Computed values

Crystal; Space group; Method; Result; measured
RaSrMn₂O₆; P6₃/mmc; HSE06; "calculated lowest direct bandgap 3.48 eV; calculated Eg^SOC 3.40 eV"; -
K₄ZnAs₂; R3̄m; HSE06; calculated lowest direct bandgap 1.49 eV; -
dipotassium selenate (K₂SeO₄); Fddd; HSE06; "calculated lowest direct bandgap 5.91 eV; calculated Eg^SOC 5.85 eV"; -
zincblende aluminium arsenide; -; GW (G₀W₀@r2SCAN); "calculated lowest direct bandgap 3.22 eV; Z_VBM 0.78; Z factor at the conduction band edge 0.80; calculated Eg^SOC 2.42 eV; calculated minimum direct band gap with spin-orbit coupling 3.12 eV"; smallest direct gap = 2.95 eV (zincblende, 300 K), band gap = 2.16 eV (approximate)
K6OSe2; P-3m1; HSE06; "calculated lowest direct bandgap 2.82 eV; calculated Eg^SOC 2.79 eV"; -
InAs₃O₉; Pna2₁; HSE06; "calculated lowest direct bandgap 4.78 eV; calculated Eg^SOC 4.71 eV"; -
La₂HfO₅; Pnma; r2SCAN; "calculated lowest direct bandgap 4.64 eV; calculated Eg^SOC 4.59 eV"; -
C₉H₁₆O₄; P1̄; HSE06; "calculated lowest direct bandgap 5.66 eV; calculated Eg^SOC 5.66 eV"; -